First-principles data

Formula	Symmetry	Method	Conventional cell volume [Å³]	Number of atoms in the cell
AgMg₃₁Ti₇NbN₃₂	P1	r²SCANh	857.5	72